DFT results

With r²SCAN, we obtain for orthorhombic Rh4Pt (Immm) a resistivity times mean free path along worst axis of 4.26 ×10⁻¹⁶ Ω m². Calculations on tetragonal Ba4GeBi4 (P42/nmc) with r2SCAN+rVV10 yield a resistivity times mean free path along worst axis of 610 ×10⁻¹⁶ Ω m². Calculations on tetragonal TaAl14 (P42/mnm) with r²SCAN yield a resistivity times mean free path along worst axis of 20.4 ×10⁻¹⁶ Ω m². With r²SCAN, we obtain for tetragonal Sr2CaPt4Ga3 (P-4m2) a resistivity times mean free path along worst axis of 25.1 ×10⁻¹⁶ Ω m². With r2SCAN+rVV10, we obtain for monoclinic La3AsN (C2/m) a resistivity times mean free path along worst axis of 86.5 ×10⁻¹⁶ Ω m². With r²SCAN, we obtain for orthorhombic Ti5TaCo6 (Immm) a resistivity times mean free path along worst axis of 14.3 ×10⁻¹⁶ Ω m² and a spin polarisation of current of 33 %. With r²SCAN, we obtain for monoclinic Pt3Zn7 (C2/m) a resistivity times mean free path along worst axis of 11.7 ×10⁻¹⁶ Ω m². Calculations on monoclinic Sc6PdGa3 (P21/m) with r²SCAN yield a resistivity times mean free path along worst axis of 38.2 ×10⁻¹⁶ Ω m² and a spin polarisation of current of -5 %. Calculations on triclinic Mg4Ag2ZnGa2 (P-1) with r²SCAN yield a resistivity times mean free path along worst axis of 19.5 ×10⁻¹⁶ Ω m². With r²SCAN, we obtain for monoclinic AgAl3 (P2/c) a resistivity times mean free path along worst axis of 8.86 ×10⁻¹⁶ Ω m². With r²SCAN, we obtain for hexagonal CaY2Mg6 (P6/mmm) a resistivity times mean free path along worst axis of 20.3 ×10⁻¹⁶ Ω m² and a spin polarisation of current of 5 %. Calculations on ScNb (P21/m) with r²SCAN yield a resistivity times mean free path along worst axis of 30.6 ×10⁻¹⁶ Ω m².